First-principles data

r2SCAN+rVV10 gives Cs2MgCl4(101) [Pnma] (terminated by a half layer of Cl, with a half layer of Cl and CsMg beneath) a surface energy of 0.26 J/m².
r2SCAN predicts that Sr2Cu15Zn2(0001) [R-3m] has a surface energy of 1.19 J/m².